DFT results

When CuNb13O33 (space group C2/m) is calculated with r2SCAN, the mean Bader basin volume (Cu) is 21.7 Å³, the mean Bader basin volume (Nb) is 9.4 Å³ and the mean Bader basin volume (O) is 15.3 Å³.
When HfLaPO6 (space group P312) is calculated with PBEsol, the lowest optical phonon at the zone centre (negative if imaginary) is 84.06 cm⁻¹, the mean electronic relative permittivity is 4.087, the long-wavelength refractive index (mean over directions) is 2.022 and the birefringence (extraordinary less ordinary index) is -0.097.
We ran vdW-DF3-opt2 on LaSi2Al2 (space group I4/mmm) (lattice fixed to that of LaGa2Al2) and found that its density of states within about 0.2 eV of the Fermi level is 0.570 states/eV per atom.
When C8H13BaCoNO10 (space group P-1) is calculated with r2SCAN+U+rVV10, the electrons per atom (filled shells, O 2p) is 4.8, the band centre from the valence band top (filled shells, O 2p) is -3.90 eV, the electrons per atom (filled shells, N 2p) is 3.4, the band centre from the valence band top (filled shells, N 2p) is -4.92 eV, the electrons per atom (filled shells, H 1s) is 0.6 and the band centre from the valence band top (filled shells, H 1s) is -6.00 eV.
When MoNbMg2O6 (space group R3) (temperature: 300 K) is calculated with r2SCAN+U, the lattice thermal conductivity within one 100 nm grain (a) is 5.3 W/(m K), the lattice thermal conductivity within one 100 nm grain (b) is 5.3 W/(m K) and the lattice thermal conductivity within one 100 nm grain (c) is 6.0 W/(m K).
We ran r2SCAN on V6MnFe (space group P4/mmm) and found that its mean Bader basin volume (V) is 11.7 Å³, its mean Bader basin volume (Mn) is 15.3 Å³ and its mean Bader basin volume (Fe) is 15.9 Å³.
We ran RPBE on hcp Tb (remark: 4f moments left out) and found that its net magnetic moment is 0.0 μB/atom. When Tb (P63/mmc) is measured, the saturation moment per atom is 9.34 μB (extrapolated to 0 K).
We ran r2SCAN+rVV10 on Y6Sb5Se (space group C2/m) and found that its band centre from the Fermi level (filled shells, Se 4p) is -4.52 eV.